Mg2Zn3SeS4 (space group I-4m2); AMSET (r2SCAN's bands fitted to HSE06's, with spin-orbit coupling); p-type Seebeck coefficient S (10¹⁹ cm⁻³, 300 K, AMSET): 429 μV K⁻¹; hole POP scattering rate at room temperature (undoped crystal): 76.4 per ps; relative contribution of polar optical phonons to hole scattering in the pure crystal at room temperature: 86 %